According to r²SCAN+rVV10, BaInAs [Pnma] has a bulk modulus K of 40 GPa.

At the r²SCAN level, ZrNiIn2 [Cmcm] shows a bulk modulus K of 117 GPa.

At the MACE-MPA-0 (machine-learned potential) level, Lu3CuO6 [P-1, #2] shows a bulk modulus K of 156 GPa.

At the r²SCAN+rVV10 level, Ba3ThS7 [Imm2] shows a bulk modulus K of 51 GPa.